Computed values

Crystal; Space group; Theory; Result
W2NiB2 (tungsten nickel boride); Immm; r2SCAN; unit cell volume (10 atoms) 102.3 Å³
Cu2C3S3; P-1; r2SCAN; "unit cell volume 235.7 Å³; number of formula units Z 2; volume per atom 14.73 Å³"
Sr3CaH6F2; Pm; r2SCAN; unit cell volume (12 atoms) 172.0 Å³
C16H20O2; P-1; r²SCAN+rVV10; volume of the conventional unit cell (38 atoms) 310.8 Å³
LiWBr6 (lithium tungsten bromide); C2/m; r²SCAN+U+rVV10; "conventional cell volume 451.4 Å³; number of atoms in the cell 16"
NbP3 (niobium phosphide); Pnma; r2SCAN; "unit cell volume 283.5 Å³; number of formula units Z 4"
LaBiAl2O6; R3; SG4; "unit-cell volume (hexagonal axes) 323.8 Å³; number of atoms in the cell 30"
ScOBr; P4/nmm; r²SCAN+D4; unit cell volume (Z = 2) 109.0 Å³